Computed values

P-4m2 Ga2AsP(100) [zincblende (110)] on P42/ncm AuBr(001) / r²SCAN+rVV10 / work of separation: 0.19 J/m² / closest atomic contact across the interface: 3.28 Å / interface dipole Δ: 0.05 eV
BaZnF4(010) on a Cs2HgO2(001) substrate / r²SCAN+rVV10 / work of separation: 0.394 J/m² / closest atomic contact across the interface: 2.48 Å / interface dipole Δ: 2.04 eV